According to vdW-DF-cx, TbAl2Ge2 (P-3m1) has a volume of the unit cell (Z = 1) of 102.4 Å³ and a volume per atom of 20.49 Å³.

At the PBE level, BiInGa<sub>2</sub>O<sub>6</sub> (bismuth indium gallium oxide) (No. 146) shows a volume of the conventional unit cell (hexagonal axes, Z = 3) of 372.8 Å³.

According to r2SCAN, CoMnVN<sub>3</sub> (cobalt manganese vanadium nitride) (No. 9) has a unit cell volume (Z = 4) of 268.1 Å³.

At the PET-OMat-S (machine-learned potential) level, the Er-Au compound ErAu (No. 63) shows a unit cell volume of 186.4 Å³ and a number of atoms in the cell of 8.

According to vdW-DF3-opt1, Cd<sub>3</sub>S<sub>2</sub>Te<sub>2</sub>Zn (No. 8) has a unit cell volume of 440.3 Å³, a number of atoms in the cell of 16 and a volume per atom of 27.52 Å³.

According to PBE, the Ag-Cu-Al compound Ag<sub>3</sub>Cu<sub>3</sub>Al<sub>2</sub> (No. 166) has a unit cell volume (hexagonal axes) of 360.7 Å³ and a number of formula units Z of 3.

At the optPBE-vdW level, Mn3Pt2Pd5 (P4/mmm) shows a unit cell volume of 153.4 Å³, a number of formula units Z of 1 and a volume per atom of 15.34 Å³.

According to MACE-MPA-0 (machine-learned potential), AsCa<sub>2</sub>K<sub>2</sub>Sb (No. 99) has a unit cell volume (6 atoms) of 213.2 Å³ and a volume per atom of 35.54 Å³.

At the r2SCAN level, the La-Zn-Pb compound La<sub>2</sub>Zn<sub>5</sub>Pb (No. 63) shows a unit-cell volume of 702.1 Å³ and a number of atoms in the cell of 32.

According to r2SCAN+U+rVV10, MnSn2F6 (C2/c) has a volume of the conventional unit cell of 630.7 Å³ and a number of formula units Z of 4.

According to GFN1-xTB (tight binding), Ge<sub>9</sub>Si<sub>2</sub>Sn (No. 8) has a unit cell volume (Z = 2) of 586.5 Å³.

At the HSE06 level, the Cu-Al compound Cu<sub>2</sub>Al<sub>3</sub> (No. 164) shows a cell volume V (Z = 1) of 73.90 Å³ and a volume per atom of 14.78 Å³.

At the r2SCAN+D3(BJ)+SOC level, the Ru-Al compound RuAl<sub>7</sub> (No. 65) shows a cell volume V of 236.0 Å³ and a number of atoms in the cell of 16.

According to r2SCAN, Sc<sub>3</sub>Ge<sub>2</sub> (scandium germanide) (No. 127) has a volume of the conventional unit cell of 200.3 Å³ and a number of atoms in the cell of 10.

According to r2SCAN+rVV10, GaPaCl<sub>5</sub> (gallium protactinium chloride) (No. 15) has a volume of the conventional unit cell of 882.3 Å³ and a number of formula units Z of 4.

According to PBEsol, BeMg<sub>2</sub>Zn<sub>2</sub>Te<sub>5</sub> (beryllium magnesium zinc telluride) (No. 160) has a unit cell volume (hexagonal axes) of 862.2 Å³ and a number of formula units Z of 3.

According to r2SCAN, AgO<sub>26</sub>P<sub>6</sub>Sr<sub>10</sub> (No. 147) has a unit cell volume (Z = 1) of 611.5 Å³.

At the LDA level, AsGaInN (No. 160) shows a cell volume (hexagonal axes, Z = 3) of 222.0 Å³.

At the r2SCAN level, CsHgScTe<sub>3</sub> (cesium mercury scandium telluride) (No. 63) shows a unit cell volume of 865.7 Å³ and a number of atoms in the cell of 24.

According to r2SCAN, YCo<sub>2</sub>Si<sub>5</sub> (yttrium cobalt silicide) (No. 99) has a unit-cell volume (Z = 1) of 114.5 Å³ and a volume per atom of 14.31 Å³.

According to LAK, VMo<sub>2</sub>CrN<sub>4</sub> (vanadium molybdenum chromium nitride) (No. 164) has a conventional cell volume (8 atoms) of 76.23 Å³.

According to r2SCAN+rVV10, Sc3AsTe (P21/m) has a conventional cell volume (Z = 2) of 224.1 Å³.

According to r2SCAN, Ce2AsON (P3m1) has a conventional cell volume (5 atoms) of 92.50 Å³.

According to rev-vdW-DF2, platinum(II) bromide (PtBr<sub>2</sub>) (No. 12) has a unit cell volume (Z = 2) of 163.0 Å³.

At the r2SCAN+rVV10 level, H<sub>6</sub>I<sub>2</sub>MnN<sub>2</sub> (No. 55) shows a conventional cell volume (22 atoms) of 329.6 Å³.

According to N12, wurtzite-kesterite copper zinc silicon sulfide has a cell volume V (16 atoms) of 281.6 Å³.

According to PBE, Na<sub>2</sub>CrSe<sub>2</sub> (sodium chromium selenide) (No. 63) has a cell volume V (Z = 4) of 485.8 Å³.

According to HSE06, Mn<sub>3</sub>TaO<sub>8</sub> (manganese tantalum oxide) (No. 1) has a unit cell volume of 118.9 Å³ and a number of formula units Z of 1.

At the r2SCAN+rVV10 level, HgBeSe<sub>2</sub> (mercury beryllium selenide) (No. 115) shows a unit-cell volume of 89.40 Å³ and a number of formula units Z of 1.

According to EAM (force field), the Fe-Co-Pt-Ni compound FeCo<sub>3</sub>Pt<sub>2</sub>Ni<sub>6</sub> (No. 71) has a unit cell volume (24 atoms) of 272.4 Å³.

According to r2SCAN, the Sm-Tl compound SmTl (No. 221) has a volume of the unit cell (2 atoms) of 56.64 Å³.

At the r2SCAN+U level, CsCuTiF7 (Cmcm) shows a cell volume V (40 atoms) of 636.8 Å³.